Computed values

formula & symmetry & method & result \\
\hline
orthorhombic HfTi$_2$C & Cmmm & DFT-r2SCAN & interband imaginary permittivity ε″ at 3 eV 9.0; interband imaginary permittivity ε″ at 5 eV 11 \\
hexagonal La$_2$Rh$_6$As$_3$ & P$\bar{6}$2m & DFT-r2SCAN & lanthanum 5d density of states at the Fermi energy per eV per lanthanum atom 0.18; lanthanum 4f density of states at the Fermi energy per eV per lanthanum atom 0.036; rhodium 4d density of states at the Fermi energy per eV per rhodium atom 0.90; arsenic 4s density of states at the Fermi energy per eV per arsenic atom 0.025; arsenic 4p density of states at the Fermi energy per eV per arsenic atom 0.24 \\